[r2SCAN meta-GGA] BiGaZn (space group F-43m, No. 216): absorption of a small sphere in water (400 to 700 nm) = 11 μm²/μm³, absorption of a small sphere in water (700 to 1350 nm) = 1.6 μm²/μm³
[r2SCAN meta-GGA] Ga7Pt3 (space group Im-3m, No. 229): absorption of a small sphere in water (400 to 700 nm) = 14 μm²/μm³, absorption of a small sphere in water (700 to 1350 nm) = 5.4 μm²/μm³